First-principles data

Crystal, Symmetry, System, Functional, Remark, Zero phonon line (electron capture at charge 0) [eV], Relaxation energy (electron capture at charge 0) [eV], Mean phonon energy (electron capture at charge 0) [meV], Classical barrier to nonradiative capture (electron capture at charge 0) [eV], Emission peak if radiative (electron capture at charge 0) [eV]
KNa₂O₂H, I4mm, point defect V_Na, r2SCAN with HSE06 band edges, further charges may be stable, 2.39, 0.98, 99, 0.51, 1.41